Calculated properties

Compound  Symmetry  System  Method  Insertion voltage V_ins (one Al atom added) [V]  Relaxation volume of one Al interstitial [Å3]  Change in total cell magnetisation on addition of one aluminum atom [μB]
iridium monoboride  P-6m2  aluminum at an interstitial site  r²SCAN  -0.11  21.1  0.00